Simulation summary

- CaPdGa₂Al (Imm2): r2SCAN energy above the hull (EAH) 91 meV atom⁻¹, energy of cohesion 3.73 eV/atom, density of states at the Fermi level 0.37 per eV per atom, γ_bare 4.35 mJ/(mol K²), density ρ 5.43 g/cm3
- Fe₀.₇₉B₀.₁₅C₀.₀₆ glass: r2SCAN (remark: a learned potential made the glass) vibrational entropy at 300 K 2.91 k_B per atom, E_ZPE 49.9 meV atom⁻¹
- spinel CuIr₂S₄: r2SCAN vibrational entropy S_vib at T = 50 K 16.8 J/(mol K), vibrational entropy S_vib at T = 100 K 56.0 J/(mol K), vibrational entropy S_vib at T = 200 K 132.3 J/(mol K), vibrational entropy S_vib at T = 298 K 191.1 J/(mol K), vibrational entropy S_vib at T = 600 K 305.2 J/(mol K), vibrational entropy S_vib at T = 1000 K 392.7 J/(mol K)
- Y2Sc3Se6 (C2/m): r2SCAN energy above the hull (EAH) 4 meV atom⁻¹, energy of cohesion 5.24 eV/atom, density of states at the Fermi level 0.47 per eV per atom, γ_bare 12.1 mJ/(mol K²), density ρ 5.05 g/cm3
- Mg₂RhNiSb₂(010) surface (Ibam), 12.4 Å film: PBEsol+DMFT electronic specific heat coefficient Cel/T 13.404 mJ/(mol K²)
- Sr₆Sn₂NSe (Fm3̄m): r2SCAN+rVV10 energy above the hull (EAH) 91 meV atom⁻¹, energy of cohesion 3.66 eV/atom, density of states at the Fermi level 0.62 per eV per atom, γ_bare 14.5 mJ/(mol K²), density ρ 4.34 g/cm3, ΔEf with SOC -1.051 eV/atom
- Ca₂Al₃Sn (R3̄m): r2SCAN energy above the hull (EAH) 32 meV atom⁻¹, energy of cohesion 3.43 eV/atom, density of states at the Fermi level 0.39 per eV per atom, γ_bare 5.58 mJ/(mol K²), density ρ 3.43 g/cm3, ΔEf with SOC -0.400 eV/atom
- ScAlSiO5 (P21/c): PET-MAD, harmonic, at constant volume, on a structure that the potential relaxed and DFT didn't constant-volume heat capacity CV at 298 K (MLIP, harmonic approximation) 132.0 J/(mol K)
- ReCo₂Ge (Fm3̄m), on the lattice of MnCo2Ge: PBEsol+DMFT electronic specific heat coefficient Cel/T 18.772 mJ/(mol K²)
- YRe₄B₄ (P4₂/nmc): r2SCAN energy above the hull (EAH) 238 meV atom⁻¹, energy of cohesion 6.78 eV/atom, density of states at the Fermi level 0.62 per eV per atom, γ_bare 13.14 mJ/(mol K²), density ρ 13.34 g/cm3, ΔEf with SOC -0.200 eV/atom
- La₂ScAs₂ (P4/mbm): r2SCAN+rVV10 energy above the hull (EAH) 81 meV atom⁻¹, energy of cohesion 5.14 eV/atom, density of states at the Fermi level 0.81 per eV per atom, γ_bare 9.50 mJ/(mol K²), density ρ 6.09 g/cm3
- CsAl(NH₂)₄ (P4/n): r2SCAN+rVV10 vibrational entropy S_vib at T = 50 K 29 J/(mol K), vibrational entropy S_vib at T = 100 K 74 J/(mol K), vibrational entropy S_vib at T = 200 K 148 J/(mol K), vibrational entropy S_vib at T = 298 K 211 J/(mol K), vibrational entropy S_vib at T = 600 K 358 J/(mol K), vibrational entropy S_vib at T = 1000 K 490 J/(mol K)
- KSCN (Pbcm): r2SCAN Cv(50 K) 32.0 J/(mol K), Cv(100 K) 54.4 J/(mol K), Cv(200 K) 70.0 J/(mol K), Cv(298 K) 78.0 J/(mol K), Cv(600 K) 88.4 J/(mol K), Cv(1000 K) 94.0 J/(mol K) [experiment: heat capacity 88.5 J/(mol K) (298 K)]
- Ti₅Al (Cmmm): PBEsol+DMFT electronic specific heat coefficient Cel/T 24.762 mJ/(mol K²)
- CrIrTe (Cmcm): r2SCAN+rVV10 energy above the hull (EAH) 84 meV atom⁻¹, energy of cohesion 4.89 eV/atom, density of states at the Fermi level 0.46 per eV per atom, γ_bare 3.27 mJ/(mol K²), density ρ 10 g/cm3, ΔEf with SOC -0.267 eV/atom
- Ba₃CrN₃ (P6₃/m): r2SCAN, quasi-harmonic to first order, at constant pressure, with the electrons' part, if any heat capacity at constant pressure at 300 K (r2SCAN) 148.4 J/(mol K)